{"compound": "ScB", "space_group": "Pmmm, No. 47", "method": "r²SCAN", "cell volume (16 atoms) [Å³]": 218.2, "volume per atom [Å³]": 13.64}
{"compound": "matlockite-type BaFBr", "space_group": "P4/nmm, No. 129", "method": "GGA-PBE", "unit cell volume (6 atoms) [Å³]": 156.3}
{"compound": "CoMo", "space_group": "Pnma, No. 62", "method": "r²SCAN", "cell volume V (8 atoms) [Å³]": 101.9}
{"compound": "Zn2GeO4", "space_group": "R-3", "method": "r²SCAN", "cell volume V (hexagonal axes) [Å³]": 1673, "number of atoms in the cell": 126}